Computed values

r2SCAN meta-GGA predicts that CaNbB4 (P6/mmm) has a rigidity modulus of 191 GPa, a Young's modulus (Y) of 430 GPa, a Poisson's ratio (μ) of 0.13, a theoretical density of 4.67 g/cm3, a bulk modulus (K) of 191 GPa and an elastic anisotropy (universal index) of 0.14.
r2SCAN+rVV10 gives CsRb4SnP3 (P21/c) a rigidity modulus of 9 GPa and a Young's modulus (Y) of 24 GPa.
r2SCAN+U predicts that Li4CrV3O8 (R-3m) has a rigidity modulus of 78 GPa and a Young's modulus (Y) of 196 GPa.
r2SCAN meta-GGA predicts that Cu2Be13Te14 (Pm) has a rigidity modulus of 40 GPa and a Young's modulus (Y) of 98 GPa.
r2SCAN meta-GGA gives LiLuTiO4 (Pnma) a rigidity modulus of 66 GPa and a Young's modulus (Y) of 168 GPa.
r2SCAN meta-GGA gives NbIrB3 (Cmcm) a rigidity modulus of 166 GPa, a Young's modulus (Y) of 424 GPa, a Poisson's ratio (μ) of 0.28, a theoretical density of 11 g/cm3, a bulk modulus (K) of 316 GPa and an elastic anisotropy (universal index) of 0.06.
r2SCAN+rVV10 predicts that C8H14N4O4S2Zn (C2/c) has a rigidity modulus of 8.3 GPa, a Young's modulus (Y) of 21.2 GPa, a Poisson's ratio (μ) of 0.28, a theoretical density of 1.70 g/cm3, a bulk modulus (K) of 13.1 GPa and an elastic anisotropy (universal index) of 3.8.
r2SCAN meta-GGA predicts that Hf4Co2IrCu (R-3m) has a rigidity modulus of 74.5 GPa, a Young's modulus (Y) of 194 GPa, a Poisson's ratio (μ) of 0.30, a theoretical density of 13.7 g/cm3, a bulk modulus (K) of 164 GPa and an elastic anisotropy (universal index) of 0.09.
r2SCAN meta-GGA gives FeNi3 (Pmmm) a rigidity modulus of 96.0 GPa, a Young's modulus (Y) of 250 GPa, a Poisson's ratio (μ) of 0.30, a theoretical density of 8.88 g/cm3, a bulk modulus (K) of 208 GPa and an elastic anisotropy (universal index) of 1.2.
r2SCAN meta-GGA gives ScB9N (R-3m) a rigidity modulus of 170 GPa, a Young's modulus (Y) of 410 GPa, a Poisson's ratio (μ) of 0.21, a theoretical density of 2.99 g/cm3, a bulk modulus (K) of 233 GPa and an elastic anisotropy (universal index) of 0.33.
r2SCAN+rVV10 predicts that LaCu2Sb2O4Se2 (I4/mmm) has a rigidity modulus of 37.7 GPa, a Young's modulus (Y) of 95.8 GPa, a Poisson's ratio (μ) of 0.27, a theoretical density of 6.65 g/cm3, a bulk modulus (K) of 66.6 GPa and an elastic anisotropy (universal index) of 0.82.
r2SCAN meta-GGA predicts that CsSi8H (P21/m) has a rigidity modulus of 46 GPa and a Young's modulus (Y) of 111 GPa.
r2SCAN meta-GGA predicts that CsNp(SO4)2 (P21/c) has a rigidity modulus of 16.2 GPa, a Young's modulus (Y) of 41.5 GPa, a Poisson's ratio (μ) of 0.28, a theoretical density of 5.04 g/cm3, a bulk modulus (K) of 29.4 GPa and an elastic anisotropy (universal index) of 0.71.
r2SCAN meta-GGA predicts that Sr3VN3 (Cmcm) has a rigidity modulus of 41.0 GPa, a Young's modulus (Y) of 104 GPa, a Poisson's ratio (μ) of 0.27, a theoretical density of 4.52 g/cm3, a bulk modulus (K) of 76.9 GPa and an elastic anisotropy (universal index) of 0.07.
r2SCAN meta-GGA predicts that TaNi2P2 (P-3m1) has a rigidity modulus of 67.5 GPa, a Young's modulus (Y) of 182 GPa, a Poisson's ratio (μ) of 0.35, a theoretical density of 8.93 g/cm3, a bulk modulus (K) of 203 GPa and an elastic anisotropy (universal index) of 0.71.
r2SCAN meta-GGA predicts that Sc6Zr2N (P-3m1) has a rigidity modulus of 40 GPa and a Young's modulus (Y) of 102 GPa.